Simulation summary

NaSrP [F-43m]
functional: AFQMC on cohesion (against r2SCAN)
AFQMC correction to the cohesive energy: -0.04 eV per atom

inverse perovskite Sr3SbN
functional: AFQMC on cohesion (against r2SCAN+rVV10)
AFQMC correction to the cohesive energy: -0.26 eV per atom